DFT results

## In2 Mn3 O14 Sb3 (space group No. 12)
r2SCAN+U results
field gradient Vzz (In): -16.8 ×10²¹ V/m²
field gradient's asymmetry (In): 0.62
quadrupole coupling size (In): 313 MHz
highest NQR line (In): 50.5 MHz

## Ga5 In1 (space group No. 65)
r2SCAN meta-GGA results
field gradient Vzz (In): 1.58 ×10²¹ V/m²
field gradient's asymmetry (In): 0.91
quadrupole coupling size (In): 29.5 MHz
highest NQR line (In): 4.57 MHz

## Cs2 O13 Ti6 (space group No. 12)
r2SCAN meta-GGA results
field gradient Vzz (Cs): 12.8 ×10²¹ V/m²
field gradient's asymmetry (Cs): 0.70
quadrupole coupling size (Cs): 1.06 MHz
highest NQR line (Cs): 0.216 MHz

## As1 Br1 Po1 (space group No. 156)
r2SCAN+rVV10 results
field gradient Vzz (As): 1.90 ×10²¹ V/m²
field gradient's asymmetry (As): 0.00
quadrupole coupling size (As): 14.3 MHz
highest NQR line (As): 7.15 MHz
field gradient Vzz (Po): -10.1 ×10²¹ V/m²
field gradient's asymmetry (Po): 0.00

## Cr1 Ni2 O24 P6 Ti3 (space group No. 146)
r2SCAN+U results
field gradient Vzz (Cr): 0.66 ×10²¹ V/m²
field gradient's asymmetry (Cr): 0.00
quadrupole coupling size (Cr): 2.39 MHz
highest NQR line (Cr): 1.19 MHz

## F9 Rb3 Sr1 Zn2 (space group No. 164)
r2SCAN meta-GGA results
field gradient Vzz (Sr): -3.93 ×10²¹ V/m²
field gradient's asymmetry (Sr): 0.00
quadrupole coupling size (Sr): 28.9 MHz
highest NQR line (Sr): 4.82 MHz
field gradient Vzz (Zn): 0.38 ×10²¹ V/m²
field gradient's asymmetry (Zn): 0.00

## anti-ThCr2Si2-type Ce2BiO2 (space group I4/mmm)
r2SCAN meta-GGA results
field gradient Vzz (Bi): -48.1 ×10²¹ V/m²
field gradient's asymmetry (Bi): 0.05
quadrupole coupling size (Bi): 490 MHz
highest NQR line (Bi): 81.7 MHz
field gradient Vzz (O): 0.39 ×10²¹ V/m²
field gradient's asymmetry (O): 0.10

## Ag1 Au1 O2 (space group No. 98)
r2SCAN meta-GGA results
field gradient Vzz (Ag): 17.8 ×10²¹ V/m²
field gradient's asymmetry (Ag): 0.54
field gradient Vzz (O): -10.4 ×10²¹ V/m²
field gradient's asymmetry (O): 0.84
quadrupole coupling size (O): 6.44 MHz
highest NQR line (O): 1.75 MHz

## F8 Gd1 Li1 U1 (space group No. 82)
r2SCAN+U results
field gradient Vzz (Li): 0.121 ×10²¹ V/m²
field gradient's asymmetry (Li): 0.12
quadrupole coupling size (Li): 0.117 MHz
highest NQR line (Li): 0.059 MHz
field gradient Vzz (Gd): -1.75 ×10²¹ V/m²
field gradient's asymmetry (Gd): 0.14

## O1 Pa1 Te1 (space group No. 129)
r2SCAN+rVV10 results
field gradient Vzz (O): 0.23 ×10²¹ V/m²
field gradient's asymmetry (O): 0.00
quadrupole coupling size (O): 0.144 MHz
highest NQR line (O): 0.043 MHz
field gradient Vzz (Te): -1.92 ×10²¹ V/m²
field gradient's asymmetry (Te): 0.00

## Ag1 Br1 Cl2 (space group No. 166)
r2SCAN+rVV10 results
field gradient Vzz (Ag): -0.23 ×10²¹ V/m²
field gradient's asymmetry (Ag): 0.00
field gradient Vzz (Br): 130 ×10²¹ V/m²
field gradient's asymmetry (Br): 0.00
quadrupole coupling size (Br): 970 MHz
highest NQR line (Br): 485 MHz

## Al1 Au2 Ga1 La1 (space group No. 129)
r2SCAN meta-GGA results
field gradient Vzz (La): 5.69 ×10²¹ V/m²
field gradient's asymmetry (La): 0.00
quadrupole coupling size (La): 28.3 MHz
highest NQR line (La): 6.07 MHz
field gradient Vzz (Ga): -4.14 ×10²¹ V/m²
field gradient's asymmetry (Ga): 0.00